Simulation summary

- orthorhombic InBiS₃ (space group Pnma), at 300 K: r2SCAN+rVV10 median heat-carrier speed in the most thermally conductive direction 1.3 km/s, median τ of heat-carrying phonons along the κ_max direction 9.1 ps
- orthorhombic MnZnBaSe₃ (space group Cmcm), at 300 K: r2SCAN+rVV10 median heat-carrier speed in the least thermally conductive direction 1.1 km/s, median heat-carrier lifetime in the least thermally conductive direction 4.0 ps